rhombohedral rhodium titanium sulfide (RhTi3S6) (space group R-3, #148)
functional: r2SCAN meta-GGA
incompressibility: 87 GPa